First-principles data

We ran r2SCAN meta-GGA on Ba2HoO3Cl [P4/nmm] (remark: 4f levels left out) and found that its energy above hull (E$_{hull}$) is 0.0 meV/atom and its crystallographic density D$_{x}$ is 6.11 g/cm^3.
When TlNpO$_{2}$(CO$_{3}$) [P6$_{3}$/mmc] is calculated with r2SCAN meta-GGA, the CBM effective mass is 49.00 m_e.